{"compound": "Hf1 Mo1 P1", "space_group": "P-62m, #189", "system": "on the lattice of HfTiP", "method": "BEEF-vdW", "DOS within ~0.2 eV of EF [states/eV per atom]": 0.447}